{"formula": "Zn(OH)2", "sg": "P212121", "xc": "DFT-r2SCAN", "frequency of the highest polar LO mode [1/cm]": 3444}
{"formula": "As2GeTe4", "sg": "R-3m", "case": "neutral Ge monovacancy (VGe), μ_Ge at the Ge-rich limit", "xc": "r²SCAN+rVV10", "formation energy E_f [eV]": 0.01}
{"formula": "PbPt5Si", "sg": "P4/mmm", "xc": "DFT-r2SCAN", "modulus of rigidity [GPa]": 59.3, "Young's modulus [GPa]": 162, "ν": 0.36, "theoretical density [g cm⁻³]": 17.5, "bulk modulus B [GPa]": 198, "A^U": 1.1}
{"formula": "Ag4Hg", "sg": "Immm", "xc": "optPBE-vdW", "mean density of states in a window of roughly ±0.2 eV centred on EF [states/eV per atom]": 0.301}
{"formula": "AgAlSiTe4", "sg": "I-4", "case": "hole transport", "xc": "HSE06 with spin–orbit coupling", "Seebeck coefficient at 900 K and a carrier concentration of 1e+18 cm⁻³ [μV/K]": 673, "Seebeck coefficient at 900 K and a carrier concentration of 1e+19 cm⁻³ [μV/K]": 476, "Seebeck coefficient at 900 K and a carrier concentration of 1e+20 cm⁻³ [μV/K]": 289, "Seebeck coefficient at 900 K and a carrier concentration of 1e+21 cm⁻³ [μV/K]": 132}
{"formula": "BaPd2S4", "sg": "P21/m", "xc": "r²SCAN shifted to the HSE06 gap", "calculated absorption onset relative to the band gap [eV]": 0.28, "direct optical absorption onset E_onset at 10 μm⁻¹ [eV]": 2.37, "coefficient of direct absorption for 589 nm light [per μm]": 1.7, "limiting efficiency of a 0.5-micrometre-thick solar cell based on the direct absorption spectrum [%]": 18.3}
{"formula": "FO10Si3Y3", "sg": "P21/c", "xc": "r²SCAN shifted to the HSE06 gap", "direct optical absorption onset E_onset at 1 μm⁻¹ [eV]": 7.41, "calculated absorption onset relative to the band gap [eV]": 0.36, "direct optical absorption onset E_onset at 10 μm⁻¹ [eV]": 7.90, "coefficient of direct absorption for 589 nm light [per μm]": 0.00, "limiting efficiency of a 0.5-micrometre-thick solar cell based on the direct absorption spectrum [%]": 0.0}
{"formula": "CsKORb6", "sg": "P1", "xc": "DFT-r2SCAN", "number of electrons in occupied 2p states per O atom": 5.4, "O 2p-band center vs. EF (occupied states) [eV]": -2.01}
{"formula": "Al2GeS", "sg": "I-42d", "case": "under 4 GPa pressure", "xc": "GW (G0W0@PBEsol)", "calculated energy gap [eV]": 1.67}
{"formula": "wurtzite zinc monoxide", "case": "substitutional Ag impurity at the Zn site (AgZn)", "xc": "DD-RSH-CAM", "full width at half maximum of the emission band at room temperature for electron capture at charge 0 [eV]": 0.60}
{"formula": "Cl3FFe2", "sg": "C2/m", "xc": "r²SCAN+U+rVV10", "mean Bader charge on iron atoms [e]": 1.42, "mean Bader charge on chlorine atoms [e]": -0.68, "mean Bader charge on fluorine atoms [e]": -0.81}
{"formula": "AsCa6PSb2", "sg": "P21/c", "case": "As monovacancy (VAs), in the growth regime where the defect forms most readily", "xc": "r²SCAN+rVV10 with HSE06 band edges", "midgap formation energy [eV]": 1.51}
{"formula": "L10 HgPt", "xc": "r²SCAN0", "Debye temperature θD [K]": 199, "observed": "HgPt (phase not stated): Debye temperature 206 K (from two-phase Hg63Pt37 sample, Mössbauer recoil-free fraction)"}
{"formula": "Al8Ca3La", "sg": "R3m", "xc": "DFT-r2SCAN", "real part of the dielectric function at 633 nm": -5.2, "ε2 at 633 nm": 22}
{"formula": "Bi8Ni3Sr4", "sg": "P-4m2", "xc": "r²SCAN+rVV10", "number of electrons in occupied 3d states per Ni atom": 9.0, "Ni 3d-band center vs. EF (occupied states) [eV]": -1.73, "number of electrons in occupied 6s states per Bi atom": 1.8, "Bi 6s-band center vs. EF (occupied states) [eV]": -10.83, "number of electrons in occupied 6p states per Bi atom": 3.8, "Bi 6p-band center vs. EF (occupied states) [eV]": -2.35}
{"formula": "BiCa4IS2", "sg": "I4/mmm", "xc": "DFT-r2SCAN", "average volume per atom [Å^3/atom]": 28.8}